Calculated properties

| formula | space group | theory | unit cell volume [Å³] | number of formula units Z |
|---|---|---|---|---|
| Ba2ZrTiO6 | P4/mmm | DFT (PBEsol) | 135.5 | 1 |